DFT results

Q: What does r²SCAN+rVV10 give for glassy As26Se46Te28 (remark: a learned potential made the glass)?
A: The average Born effective charge of As is 1.93 e, the average Born effective charge of Se is -1.27 e and the average Born effective charge of Te is 0.33 e.

Task: estimate the r²SCAN+rVV10 result for glassy Al0.65La0.35O1.5 (remark: a learned potential made the glass).
Answer: average Born effective charge of Al 2.72 e, average Born effective charge of La 3.99 e and average Born effective charge of O -2.10 e

Q: What does r²SCAN+rVV10 give for glassy Sn0.79Ga0.13In0.08O1.895 (remark: a learned potential made the glass)?
A: The average Born effective charge of Ga is 3.14 e, the average Born effective charge of In is 3.43 e, the average Born effective charge of O is -2.09 e and the average Born effective charge of Sn is 4.15 e.

Task: estimate the r²SCAN+rVV10 result for amorphous Si53B47 oxynitride with 46% N (remark: a learned potential made the glass).
Answer: average Born effective charge of B 2.11 e, average Born effective charge of N -2.02 e, average Born effective charge of O -1.74 e and average Born effective charge of Si 3.22 e

Task: estimate the r²SCAN+rVV10 result for glassy Al0.6Si0.4OxNy (N/(N+O) = 0.31) (remark: a learned potential made the glass).
Answer: average Born effective charge of Al 2.79 e, average Born effective charge of N -2.21 e, average Born effective charge of O -1.90 e and average Born effective charge of Si 3.16 e

Task: estimate the r²SCAN+rVV10 result for amorphous Ti66Hf19Y15 oxide (remark: a learned potential made the glass).
Answer: average Born effective charge of Hf 5.26 e, average Born effective charge of O -2.58 e, average Born effective charge of Ti 5.04 e and average Born effective charge of Y 4.17 e

Task: estimate the r²SCAN+rVV10 result for glassy As15Ge6S79 (remark: a learned potential made the glass).
Answer: average Born effective charge of As 1.74 e, average Born effective charge of Ge 2.54 e and average Born effective charge of S -0.53 e

Q: What does r²SCAN+rVV10 give for glassy Zn0.58Sn0.31Mg0.11O1.31 (remark: a learned potential made the glass)?
A: The average Born effective charge of Mg is 2.09 e, the average Born effective charge of O is -2.05 e, the average Born effective charge of Sn is 3.92 e and the average Born effective charge of Zn is 2.13 e.

Q: What does r²SCAN+rVV10 give for melt-quenched amorphous Ba-doped Al₂O₃ (21 cation % Ba) (remark: a learned potential made the glass)?
A: The average Born effective charge of Al is 2.59 e, the average Born effective charge of Ba is 2.61 e and the average Born effective charge of O is -1.86 e.

Q: What does r²SCAN+rVV10 give for glassy Si0.51Sr0.3Zr0.19OxNy (N/(N+O) = 0.19) (remark: a learned potential made the glass)?
A: The average Born effective charge of N is -2.36 e, the average Born effective charge of O is -1.99 e, the average Born effective charge of Si is 3.16 e, the average Born effective charge of Sr is 2.51 e and the average Born effective charge of Zr is 4.41 e.

Q: What does r²SCAN+rVV10 give for glassy Si0.41B0.34Li0.25O1.455 (remark: a learned potential made the glass)?
A: The average Born effective charge of B is 2.22 e, the average Born effective charge of Li is 1.05 e, the average Born effective charge of O is -1.59 e and the average Born effective charge of Si is 3.15 e.

Task: estimate the r²SCAN+rVV10 result for glassy Al0.38Y0.32Si0.3OxNy (N/(N+O) = 0.13) (remark: a learned potential made the glass).
Answer: average Born effective charge of Al 2.70 e, average Born effective charge of N -2.27 e, average Born effective charge of O -1.98 e, average Born effective charge of Si 3.13 e and average Born effective charge of Y 3.66 e

Q: What does r²SCAN+rVV10 give for glassy C0.42H0.39Si0.19 (1.984 g/cm3) (remark: a learned potential made the glass)?
A: The average Born effective charge of C is -0.97 e, the average Born effective charge of H is -0.03 e and the average Born effective charge of Si is 2.23 e.

Q: What does r²SCAN+rVV10 give for glassy Hf0.88La0.12O1.94 (remark: a learned potential made the glass)?
A: The average Born effective charge of Hf is 4.96 e, the average Born effective charge of La is 4.29 e and the average Born effective charge of O is -2.51 e.

Task: estimate the r²SCAN+rVV10 result for amorphous Si46N40H14 at 2.864 g/cm³ (remark: a learned potential made the glass).
Answer: average Born effective charge of H -0.46 e, average Born effective charge of N -2.78 e and average Born effective charge of Si 2.54 e

Task: estimate the r²SCAN+rVV10 result for glassy Ge25Se38Te37 (remark: a learned potential made the glass).
Answer: average Born effective charge of Ge 2.32 e, average Born effective charge of Se -1.41 e and average Born effective charge of Te -0.14 e

Q: What does r²SCAN+rVV10 give for melt-quenched amorphous Zn-Si-O (cation ratio Zn:Si = 70:30) (remark: a learned potential made the glass)?
A: The average Born effective charge of O is -1.85 e, the average Born effective charge of Si is 3.19 e and the average Born effective charge of Zn is 2.07 e.

Task: estimate the r²SCAN+rVV10 result for glassy Si0.65B0.35OxNy (N/(N+O) = 0.55) (remark: a learned potential made the glass).
Answer: average Born effective charge of B 2.08 e, average Born effective charge of N -2.12 e, average Born effective charge of O -1.80 e and average Born effective charge of Si 3.25 e

Q: What does r²SCAN+rVV10 give for glassy Hf0.7Zn0.3O1.7 (remark: a learned potential made the glass)?
A: The average Born effective charge of Hf is 4.91 e, the average Born effective charge of O is -2.42 e and the average Born effective charge of Zn is 2.24 e.

Q: What does r²SCAN+rVV10 give for glassy Hf0.49Al0.4Zn0.11O1.69 (remark: a learned potential made the glass)?
A: The average Born effective charge of Al is 2.95 e, the average Born effective charge of Hf is 4.75 e, the average Born effective charge of O is -2.22 e and the average Born effective charge of Zn is 2.17 e.

Q: What does r²SCAN+rVV10 give for glassy La0.79Zr0.21O1.605 (remark: a learned potential made the glass)?
A: The average Born effective charge of La is 4.09 e, the average Born effective charge of O is -2.64 e and the average Born effective charge of Zr is 4.79 e.

Q: What does r²SCAN+rVV10 give for glassy Si0.54N0.46 (2.952 g/cm3) (remark: a learned potential made the glass)?
A: The average Born effective charge of N is -2.90 e and the average Born effective charge of Si is 2.47 e.

Q: What does r²SCAN+rVV10 give for glassy Ge8S70Sb22 (remark: a learned potential made the glass)?
A: The average Born effective charge of Ge is 2.67 e, the average Born effective charge of S is -1.22 e and the average Born effective charge of Sb is 2.90 e.

Q: What does r²SCAN+rVV10 give for glassy Zn0.38Sn0.37In0.25O1.495 (remark: a learned potential made the glass)?
A: The average Born effective charge of In is 3.31 e, the average Born effective charge of O is -2.09 e, the average Born effective charge of Sn is 4.00 e and the average Born effective charge of Zn is 2.17 e.

Task: estimate the r²SCAN+rVV10 result for glassy Ge32S19Se28Te21 (remark: a learned potential made the glass).
Answer: average Born effective charge of Ge 2.40 e, average Born effective charge of S -1.67 e, average Born effective charge of Se -1.35 e and average Born effective charge of Te -0.36 e

Q: What does r²SCAN+rVV10 give for amorphous Sn38Ga32In30 oxide (remark: a learned potential made the glass)?
A: The average Born effective charge of Ga is 3.03 e, the average Born effective charge of In is 3.33 e, the average Born effective charge of O is -2.07 e and the average Born effective charge of Sn is 4.03 e.

Task: estimate the r²SCAN+rVV10 result for glassy Si0.92Sr0.08O1.92 (remark: a learned potential made the glass).
Answer: average Born effective charge of O -1.63 e, average Born effective charge of Si 3.19 e and average Born effective charge of Sr 2.36 e

Q: What does r²SCAN+rVV10 give for amorphous Ge31Si27B23P19 oxide (remark: a learned potential made the glass; the cells have voids)?
A: The average Born effective charge of B is 2.26 e, the average Born effective charge of Ge is 3.36 e, the average Born effective charge of O is -1.58 e, the average Born effective charge of P is 3.51 e and the average Born effective charge of Si is 3.38 e.